Simulation summary

TaMo [Pm-3m] was studied in DFT (r2SCAN), where its cell volume (2 atoms) equals 33.24 Å³ and its volume per atom equals 16.62 Å³.
Within hybrid DFT (HSE06), BeZn3SeTe3 [Cm] is found to have a unit-cell volume of 412.7 Å³ and a number of atoms in the cell of 16.
Rb2Cu2ZrS4 [C2/m] was studied in DFT (r2SCAN), where its cell volume (Z = 2) equals 395.1 Å³.
SnGeSi14 [Cm] was studied in GFN1-xTB (tight binding), where its cell volume equals 723.3 Å³ and its number of formula units Z equals 2.
GaAl4As4Sb [Cm] was studied in DFT (r2SCAN), where its unit cell volume equals 482.2 Å³ and its number of atoms in the cell equals 20.
Cs2HgO2 [I4/mmm] was studied in DFT (r2SCAN), where its unit cell volume (10 atoms) equals 285.8 Å³.
Within PET-OMAD-S (machine-learned potential), ordered Si0.75Ge0.25 [Cc] is found to have a unit cell volume of 297.4 Å³, a number of atoms in the cell of 16 and a volume per atom of 18.59 Å³.
Within hybrid DFT (HSE06), K4PdP2S8 [P-1] is found to have a cell volume V of 412.6 Å³ and a number of formula units Z of 1.
L12 AuCu3 [Pm-3m] was studied in PET-OMAD-S (machine-learned potential), where its unit-cell volume equals 51.11 Å³ and its number of atoms in the cell equals 4.
Ga8AsN7 [Fm-3m] was studied in PET-OMat-S (machine-learned potential), where its volume of the conventional unit cell equals 704.3 Å³ and its number of formula units Z equals 4.
MgRh3Zn2 [P-3m1] was studied in DFT (PBEsol), where its cell volume equals 81.30 Å³, its number of atoms in the cell equals 6 and its volume per atom equals 13.55 Å³.
Within SevenNet-0 (machine-learned potential), SrZrO3 (strontium zirconate) [Imma] is found to have a volume of the unit cell of 287.7 Å³ and a number of formula units Z of 4.